First-principles data

Na₅NpO₆ [C2/m], +2.25% biaxial strain in the (100) plane; PET-OMat-S+D3(BJ) (machine-learned potential); energy relative to the unstrained cell: 4.875 meV/atom; mean in-plane stress, positive in tension: 2.653 GPa